Calculated properties

Task: estimate the r2SCAN+rVV10 result for Ag₂CeBa₂Se₅ in C2/m.
Answer: energy above hull 0.0 meV/atom, cohesive energy 4.47 eV/atom and density 6.06 g/cm³

Task: estimate the r2SCAN result for ZnSc3N2 in P63/mmc.
Answer: reflectance (450 nm) 30 %, reflectance (550 nm) 25 %, reflectance (633 nm) 49 % and reflectance (650 nm) 53 %

Q: What does r2SCAN give for BiAu₆Pd₅ in Immm?
A: The states at the Fermi level per eV per atom of its element (Pd 4d) is 0.28, the states at the Fermi level per eV per atom of its element (Au 5d) is 0.10, the states at the Fermi level per eV per atom of its element (Bi 6s) is 0.078 and the states at the Fermi level per eV per atom of its element (Bi 6p) is 0.45.

Task: estimate the HSE06 result for In₃Na₃TeS₈ in R3̄m.
Answer: computed band gap 1.9 eV

Q: What does r2SCAN give for the (112) surface of Pt₃Sb in I4/mmm (top layer Pt, then Sb)?
A: The work function is 5.0 eV.

Q: What does r2SCAN give for RhZnF₆ in P3̄1c?
A: The volume is 12 Å³ per atom.

Task: estimate the r2SCAN+rVV10 result for Hg3Te3SO12 in P-1.
Answer: electrons per atom (filled shells, S 3p) 1.2, band centre from the valence band top (filled shells, S 3p) -6.35 eV, electrons per atom (filled shells, O 2p) 5.0 and band centre from the valence band top (filled shells, O 2p) -2.97 eV

Q: What does r2SCAN+U+rVV10 give for MnMgCsBr₅ in C2/c?
A: The electron mass (along c) is 0.46 m_e, the electron mass (normal to the bc plane) is 0.64 m_e and the electron mass (along b) is 0.78 m_e.

Q: What does r2SCAN+rVV10 give for Sr₄As in Pm3̄m?
A: The interband ε2 (0.5 eV) is 25, the interband ε2 (0.75 eV) is 22, the interband ε2 (1 eV) is 16, the interband ε2 (1.25 eV) is 15, the interband ε2 (1.5 eV) is 8.7 and the interband ε2 (2 eV) is 6.2.

Q: What does PET-OMAD-S (machine-learned potential) give for BaNiSe3 in P63/mmc?
A: The lowest optical phonon at the zone centre (negative if imaginary) is 35.99 cm⁻¹.

Task: estimate the r2SCAN result for Hf3Ni7Si4 in C2/m (remark: metallic, and in good metals electrons carry most of the heat).
Answer: bulk over shear modulus 1.99, longitudinal sound speed 5.82 km/s, transverse sound speed 3.19 km/s, mean sound speed 3.55 km/s, Debye temperature 450 K and minimum lattice thermal conductivity 1.2 W/(m K)

Q: What does HSE06 give for Sb on the F site in MgSrSbF in P4/nmm (remark: further charges may be stable)?
A: The transition level above valence band (+2/0) is 0.66 eV, the transition level below conduction band (+2/0) is 1.03 eV, the transition level above valence band (0/-1) is 1.56 eV and the transition level below conduction band (0/-1) is 0.12 eV.

Q: What does HSE06 give for Eu₂Si₂O₇ in P2₁/c?
A: The computed least direct gap is 2.77 eV.

Task: estimate the r2SCAN result for InAg₂La₃ in P4/mmm.
Answer: electrons per atom (filled shells, La 5d) 2.2, band centre from the Fermi level (filled shells, La 5d) -1.76 eV, electrons per atom (filled shells, La 4f) 0.1, band centre from the Fermi level (filled shells, La 4f) -1.32 eV, electrons per atom (filled shells, Ag 4d) 9.7 and band centre from the Fermi level (filled shells, Ag 4d) -5.10 eV

Task: estimate the PBEsol result for InGaAl4Bi2Sb4 in Cm.
Answer: volume 31 Å³ per atom

Task: estimate the HSE06 result for LaLiK₂Br₆ in P2₁/c.
Answer: computed least direct gap 5.73 eV, computed band gap with spin-orbit coupling 5.48 eV and computed least direct gap with spin-orbit coupling 5.56 eV